DFT results

## Y4Mg3In (R-3m)
r²SCAN results
Fermi-level DOS projected onto Y 4d orbitals (per eV per Y atom): 1.49
Fermi-level DOS projected onto In 5s orbitals (per eV per In atom): 0.005
Fermi-level DOS projected onto In 5p orbitals (per eV per In atom): 0.30

## SrNi2IrGa4 (R-3m)
r²SCAN results
Fermi-level DOS projected onto Sr 4d orbitals (per eV per Sr atom): 0.29
Fermi-level DOS projected onto Ni 3d orbitals (per eV per Ni atom): 0.60
Fermi-level DOS projected onto Ir 5d orbitals (per eV per Ir atom): 0.51
Fermi-level DOS projected onto Ga 4s orbitals (per eV per Ga atom): 0.066
Fermi-level DOS projected onto Ga 4p orbitals (per eV per Ga atom): 0.26